DFT results

[DFT-r2SCAN] Zr2CoNiSb2 in I-42d, tetragonal: enthalpy of formation = -0.7 eV atom⁻¹
[DFT-r2SCAN] BaLuHO2 in P3221, trigonal: enthalpy of formation = -2.7 eV atom⁻¹
[DFT-r2SCAN] CsBiNb2O7 in Pmc21: enthalpy of formation = -2.5 eV atom⁻¹
[DFT-r2SCAN] Y3Mg2Ru in Cmmm, orthorhombic: enthalpy of formation = -0.2 eV atom⁻¹
[DFT (LDA)] Mn3Co in Pm-3m, cubic (remark: doubtful): enthalpy of formation = -0.1 eV atom⁻¹
[DFT-r2SCAN] HfV2Ga4 in I4/mmm, tetragonal: enthalpy of formation = -0.4 eV atom⁻¹
[DFT-r2SCAN] Mn3ZnC in Pm-3m, cubic: enthalpy of formation = -0.1 eV atom⁻¹
[DFT-PBEsol] Mg2AuAg in P4/mmm, tetragonal: enthalpy of formation = -0.4 eV atom⁻¹
[DFT-r2SCAN] Li4IrO5 in P-1: enthalpy of formation = -1.7 eV atom⁻¹
[DFT-r2SCAN] Y7Co2Te2 in Imm2, orthorhombic: enthalpy of formation = -0.6 eV atom⁻¹
[DFT-r2SCAN] CuCo2Cr6Se12 in C2/m, monoclinic: enthalpy of formation = -0.7 eV atom⁻¹
[DFT-r2SCAN] Yb4ZrN4 in C2/m, monoclinic: enthalpy of formation = -1.6 eV atom⁻¹
[PET-MAD-S 1.6+D3(BJ) (machine-learned potential)] lead tetrafluoride (PbF4) in C2/c, monoclinic: enthalpy of formation = -2.1 eV atom⁻¹ [expt.: PbF4 (I4/mmm): formation enthalpy -930 kJ/mol (298 K)]
[DFT-r2SCAN] Be4MgSe4Te in Imm2: enthalpy of formation = -0.9 eV atom⁻¹
[r2SCAN+rVV10] C46H26Cl6 in P-1, triclinic: enthalpy of formation = 0.0 eV atom⁻¹
[r2SCAN+rVV10] Tl2MnSb2S6 in C2/m, monoclinic: enthalpy of formation = -0.4 eV atom⁻¹
[DFT-r2SCAN] Zr2CuAl4 in Cmcm, orthorhombic: enthalpy of formation = -0.5 eV atom⁻¹
[r2SCAN+U] Fe5AlMo2O12 in R3, rhombohedral: enthalpy of formation = -1.9 eV atom⁻¹
[DFT-HSE06] ordered Ba0.5Sr0.5Pb2Te3 in C2/m, monoclinic: enthalpy of formation = -1.0 eV atom⁻¹
[DFT-r2SCAN] Mn6Si5 in Ibam: enthalpy of formation = -0.3 eV atom⁻¹
[r2SCAN+U] LuNpO3 in Pnma, orthorhombic: enthalpy of formation = -3.7 eV atom⁻¹
[DFT-r2SCAN] GdPaO4 in R-3m, rhombohedral: enthalpy of formation = -4.0 eV atom⁻¹
[r2SCAN+U+rVV10] CsMnSeBr6 in P1: enthalpy of formation = -0.9 eV atom⁻¹
[r2SCAN+rVV10] AgPb2HCl6 in P21/c, monoclinic: enthalpy of formation = -1.1 eV atom⁻¹
[r2SCAN+rVV10] Ca4Cu3Sb8 in P-4m2, tetragonal: enthalpy of formation = -0.6 eV atom⁻¹
[MS-PBEl] K5CoSeO2 in P4/mmm, tetragonal: enthalpy of formation = -1.1 eV atom⁻¹
[DFT-r2SCAN] Pu2BrF4 in R-3m, rhombohedral: enthalpy of formation = -3.6 eV atom⁻¹
[RPA@PBEsol] TiCuCoAl in F-43m, cubic (remark: doubtful: it includes the strain energy of another functional's geometry): enthalpy of formation = -0.4 eV atom⁻¹
[r2SCAN+rVV10] Sc3ZrO in Pm-3m, cubic, spin-paired calculation: enthalpy of formation = -1.2 eV atom⁻¹
[DFT-r2SCAN] AgPa3O2N4 in R-3m, rhombohedral: enthalpy of formation = -2.2 eV atom⁻¹
[DFT-r2SCAN] Y3Mg3CuAuZn in P-6: enthalpy of formation = -0.4 eV atom⁻¹
[DFT-r2SCAN] CaIn in I4/mmm, tetragonal: enthalpy of formation = -0.6 eV atom⁻¹